Simulation summary

sodium lithium technetium oxide Na₂Li₂TcO₄ in C2/m; DFT (r2SCAN); average spin moment m_s per Tc site including the moments it induces: 3 μB
yttrium iron aluminum boride YFe₂Al₂B in P4/mmm; DFT (r2SCAN); Y 4d orbital occupancy per atom: 2.2; centre of gravity of the occupied Y 4d states with respect to the Fermi energy: -2.28 eV; Fe 3d orbital occupancy per atom: 6.9; centre of gravity of the occupied Fe 3d states with respect to the Fermi energy: -2.43 eV; Al 3p orbital occupancy per atom: 2.3; centre of gravity of the occupied Al 3p states with respect to the Fermi energy: -2.97 eV
β-MgPd₃ in Pm3̄m; DFT (r2SCAN); calculated band gap E_g: 0.0 eV
barium platinum neptunium oxide Ba₂PtNpO₆ in C2/m; DFT (r2SCAN); formation energy relative to the convex hull: 36 meV per atom; atomization energy per atom: 5.80 eV per atom; mass per unit volume: 8.18 g/cm³; SOC-corrected formation energy: -2.717 eV per atom
intermetallic CuAgZn in P4/nmm; DFT (r2SCAN); daylight transmission at 10 nm thickness: 54 %; energy width ΔE of the hyperbolic window: 0.00 eV; mean imaginary part of the interband dielectric function from 800 to 2500 nm: 20
intermetallic Mg₄RhAg₂ in R3̄m; DFT (r2SCAN); distance between the nearest magnesium and silver atoms: 2.71 Å; distance between the nearest magnesium and rhodium atoms: 2.76 Å
Sc3In3BN7 in R3m; DFT (PBEsol) (remark: doubtful); mean high-frequency relative permittivity: 11.64; direction-averaged n(0): 3.412
yttrium scandium nitride Y₂ScN₃ in Immm; hybrid DFT (HSE06); magnetic moment: 0.0 μB per atom
Ta5Rh in P4/mmm, -2% biaxial strain in the (001) plane; DFT (r2SCAN); lowest optical-branch frequency at the BZ center (negative for an imaginary mode): 77.48 cm⁻¹
bixbyite O₃Sc₂ in Ia3̄, Clᵢ migration, 1- charge state; hybrid DFT (HSE06) (remark: In r2SCAN a form with the displaced host atom further from the guest, or the host further rearranged, lies up to 0.6 eV below the lowest compact form); E_mig for 3D diffusion: 1.81 eV
Br₆CsHRu in P1̄; r²SCAN+rVV10; enthalpy of formation: -0.7 eV per atom
amorphous arsenic-tellurium-selenium (38 at.% As, 26 at.% Te and 36 at.% Se); r²SCAN+rVV10 (remark: a learned potential made the glass; this method failed its lab check; its conductivities tend to be low); κ_AF at 300 K: 0.133 W m⁻¹ K⁻¹; coefficient of thermal diffusivity at 300 K: 0.104 mm²/s
C11H12O2 in P-1; r²SCAN+rVV10; electron effective mass at 6° from [11̄1̄]: 1.7 mₑ; electron effective mass at 13° from [11̄1]: 6.9 mₑ
chromium platinum nickel phosphide CrPt₄NiP in P4/mmm; hybrid DFT (HSE06); magnetic moment: 0.7 μB per atom
Ti2AuN in Cmcm; DFT (r2SCAN); 11 component of the elastic stiffness tensor in Voigt notation: 341 GPa; 12 component of the elastic stiffness tensor in Voigt notation: 83.5 GPa; 13 component of the elastic stiffness tensor in Voigt notation: 126 GPa; 22 component of the elastic stiffness tensor in Voigt notation: 279 GPa; 23 component of the elastic stiffness tensor in Voigt notation: 176 GPa; 33 component of the elastic stiffness tensor in Voigt notation: 332 GPa
Hf3Pd4Bi2Sb2 in I-42m, at 600 K; DFT (r2SCAN); median mean free path of heat-carrying phonons: 49 nm; median velocity of the phonons responsible for heat conduction: 1.9 km s⁻¹; median lifetime of the phonons responsible for heat conduction: 23 ps
La4GeSe3 in I4/mmm; DFT (PBEsol); modulus of rigidity: 39 GPa; Young's modulus: 99 GPa
intermetallic MgIrPdIn in F4̄3m; DFT (r2SCAN); bare conduction-electron plasma energy E_p: 5.98 eV; position of the lowest plasmon resonance: 14.88 eV; plasmonic FOM (−Re ε/Im ε) at 633 nm: 0.43; solar absorptance of an opaque sample: 35 %; daylight transmission at 10 nm thickness: 34 %; mean imaginary part of the interband dielectric function from 800 to 2500 nm: 27
intermetallic LiAg₂Al in Fm3̄m; DFT (r2SCAN); interband part of Im ε(ω) at a photon energy of 3 eV: 11; interband part of Im ε(ω) at a photon energy of 5 eV: 3.7
intermetallic MoPt₂ in Immm, biaxially strained by -1.6% in the (100) plane; PET-OMat-S (machine-learned potential); lowest optical-branch frequency at the BZ center (negative for an imaginary mode): 105.5 cm⁻¹
BiBrTe on GeH; HSE06 with r²SCAN's spin-orbit shift; calculated bandgap of GeH: 1.95 eV
ClF₆Na in C2/m; hybrid DFT (HSE06); calculated band gap E_g: 4.1 eV
AgK₂O₂₆S₈ in P1̄; DFT (r2SCAN); K 3p orbital occupancy per atom: 6.0; normalized first moment of the occupied K 3p projected density of states about the VBM: -10.86 eV; Ag 4d orbital occupancy per atom: 9.4; normalized first moment of the occupied Ag 4d projected density of states about the VBM: -2.71 eV; S 3p orbital occupancy per atom: 1.3; normalized first moment of the occupied S 3p projected density of states about the VBM: -6.73 eV
intermetallic Ag₄ZnAl₂ in R3̄m; DFT (r2SCAN); mean imaginary part of the interband dielectric function from 800 to 2500 nm: 26